First-principles data

amorphous Si23B29N25H23 (at.%, 1.845 g/cm3) | r2SCAN+rVV10 (remark: a learned potential made the glass; this method failed its lab check; its conductivities tend to be low) | κ at 300 K in the Allen-Feldman model: 0.708 W/(m·K) | heat diffusivity at 300 K: 0.422 mm²/s
amorphous (SiO2)0.78(Al2O3)0.22 | r2SCAN+rVV10 (remark: a learned potential made the glass; this method failed its lab check; its conductivities tend to be low) | κ at 300 K in the Allen-Feldman model: 0.920 W/(m·K) | heat diffusivity at 300 K: 0.509 mm²/s
amorphous (Ga2O3)0.299(ZnO)0.481(WO3)0.221 | r2SCAN+rVV10 (remark: a learned potential made the glass; this method failed its lab check; its conductivities tend to be low) | κ at 300 K in the Allen-Feldman model: 0.675 W/(m·K) | heat diffusivity at 300 K: 0.278 mm²/s
amorphous Si44Ta32Zr24 oxide | r2SCAN+rVV10 (remark: a learned potential made the glass; this method failed its lab check; its conductivities tend to be low) | κ at 300 K in the Allen-Feldman model: 0.651 W/(m·K) | heat diffusivity at 300 K: 0.329 mm²/s
amorphous (SnO2)0.675(Ga2O3)0.325 | r2SCAN+rVV10 (remark: a learned potential made the glass; this method failed its lab check; its conductivities tend to be low) | κ at 300 K in the Allen-Feldman model: 0.855 W/(m·K) | heat diffusivity at 300 K: 0.337 mm²/s
amorphous Si0.81La0.14Al0.05O0.655N0.833 | r2SCAN+rVV10 (remark: a learned potential made the glass; this method failed its lab check; its conductivities tend to be low) | κ at 300 K in the Allen-Feldman model: 0.970 W/(m·K) | heat diffusivity at 300 K: 0.489 mm²/s
amorphous (SnO2)0.5(GeO2)0.337(In2O3)0.163 | r2SCAN+rVV10 (remark: a learned potential made the glass; this method failed its lab check; its conductivities tend to be low) | κ at 300 K in the Allen-Feldman model: 0.742 W/(m·K) | heat diffusivity at 300 K: 0.306 mm²/s
amorphous (HfO2)0.63(SiO2)0.37 | r2SCAN+rVV10 (remark: a learned potential made the glass; this method failed its lab check; its conductivities tend to be low) | κ at 300 K in the Allen-Feldman model: 0.661 W/(m·K) | heat diffusivity at 300 K: 0.295 mm²/s
amorphous P5Te52Se43 | r2SCAN+rVV10 (remark: a learned potential made the glass; this method failed its lab check; its conductivities tend to be low) | κ at 300 K in the Allen-Feldman model: 0.137 W/(m·K) | heat diffusivity at 300 K: 0.115 mm²/s
amorphous (MgO)0.5(SiO2)0.5 | r2SCAN+rVV10 (remark: a learned potential made the glass; this method failed its lab check; its conductivities tend to be low) | κ at 300 K in the Allen-Feldman model: 1.07 W/(m·K) | heat diffusivity at 300 K: 0.485 mm²/s
amorphous (ZrO2)0.7(SiO2)0.3 | r2SCAN+rVV10 (remark: a learned potential made the glass; this method failed its lab check; its conductivities tend to be low) | κ at 300 K in the Allen-Feldman model: 0.880 W/(m·K) | heat diffusivity at 300 K: 0.385 mm²/s
amorphous Hf51Al49 oxynitride with 34% N | r2SCAN+rVV10 (remark: a learned potential made the glass; this method failed its lab check; its conductivities tend to be low) | κ at 300 K in the Allen-Feldman model: 0.819 W/(m·K) | heat diffusivity at 300 K: 0.334 mm²/s
amorphous (Ta2O5)0.55(Al2O3)0.45 | r2SCAN+rVV10 (remark: a learned potential made the glass; this method failed its lab check; its conductivities tend to be low) | κ at 300 K in the Allen-Feldman model: 0.751 W/(m·K) | heat diffusivity at 300 K: 0.329 mm²/s
amorphous In5Ge9Sb23Se63 | r2SCAN+rVV10 (remark: a learned potential made the glass; this method failed its lab check; its conductivities tend to be low) | κ at 300 K in the Allen-Feldman model: 0.158 W/(m·K) | heat diffusivity at 300 K: 0.120 mm²/s
amorphous (SiO2)0.92(MgO)0.08 | r2SCAN+rVV10 (remark: a learned potential made the glass; the cells have voids; this method failed its lab check; its conductivities tend to be low) | κ at 300 K in the Allen-Feldman model: 0.940 W/(m·K) | heat diffusivity at 300 K: 0.553 mm²/s
amorphous Si33As9Te58 | r2SCAN+rVV10 (remark: a learned potential made the glass; this method failed its lab check; its conductivities tend to be low) | κ at 300 K in the Allen-Feldman model: 0.121 W/(m·K) | heat diffusivity at 300 K: 0.109 mm²/s